Computed values

We ran derived from HSE06, and from the study of self-trapping (r²SCAN+rVV10, with the carrier's self-interaction removed), with any spin-orbit correction on potassium ethanedioate (K2C2O4) (Pbam) and found that its computed band gap (including any spin-orbit correction) minus the self-trapped hole level depth is 1.19 eV.